First-principles data

Task: estimate the r2SCAN result for trigonal NiGa2ZrN4 [P3m1].
Answer: average volume per atom 11.2 A^3/atom

Task: estimate the r2SCAN+rVV10 result for PdPuI6 [C2/m].
Answer: average volume per atom 38.9 A^3/atom